Computed values

[r2SCAN with HSE06 band edges] alpha-BaZn2As2 (space group Pnma), Ba on Zn's site, site 4c at 0.05 0.25 0.62, in the growth that favours it most: charge-state 0 formation energy (E_F at the VB maximum) = 2.73 eV